Mg3CoO4 in #221, double counting: following, kelvin: 600 by PBEsol+DMFT at 600 K, paramagnetic -> charge gap of the paramagnetic DMFT solution 4.4 eV, largest PM-state long-lived site magnetic moment along one axis calculated with DMFT 2.9 μ_B, largest DMFT instantaneous on-site magnetic moment (z component) 2.88 μ_B
macedonite (PbTiO3), external pressure of 15 GPa by PBE -> calculated lowest direct band-gap energy E_dir 1.641 eV